* ZnMgLaCa (P4mm, No. 99): r2SCAN meta-GGA principal EFG component Vzz at the Zn site -0.72 ×10²¹ V/m², Zn-site field-gradient asymmetry parameter 0.00, Zn quadrupolar coupling constant CQ (absolute value) 2.13 MHz, max. NQR freq. (Zn) 0.638 MHz
* α-silicon nitride, Ta in an interstitial position (Ta_i): r2SCAN with HSE06 band edges (remark: further charges may be stable) transition level (+4/+3) above Ev 0.01 eV, transition level (+4/+3) below Ec 6.13 eV, triple donor level (+3/+2) above Ev 2.16 eV, triple donor level (+3/+2) below Ec 3.97 eV, double donor level (+2/+1) above Ev 2.77 eV, double donor level (+2/+1) below Ec 3.37 eV